Computed values

crystal & space group & system & theory & result \\
\hline
Cd4S3Se & I4/mmm & +2% uniaxial strain along [100], other dimensions held & r2SCAN & lowest optical phonon frequency at Γ (imaginary shown as negative) 40.34 1/cm \\
realgar (arsenic monosulfide) & - & (11$\bar{1}$) surface plane & r²SCAN+rVV10 & surface ionization potential (IP) 5.7 eV \\